r2SCAN meta-GGA predicts that InZnAs2 (P2/m) has a mean distance from the Zn site to its 6 nearest neighbours of 2.713 Å.